Computed values

orthorhombic Fr₂LiAsO₄ (Cmc2₁); DFT-r2SCAN; distance to the next valence band: 0.00 eV